Simulation summary

Compound & Symmetry & System & Theory & Remark & E_f [eV] \\
\hline
InAuO₂ & R3̄m & neutral Au self-interstitial, 28-atom supercell, elemental reference states & vdW-DF-cx & doubtful: it includes the strain energy of another functional's geometry & 2.49 \\
CdGeTeO₆ & P312 & neutral O-site vacancy, O-rich regime & r²SCAN & - & 2.96 \\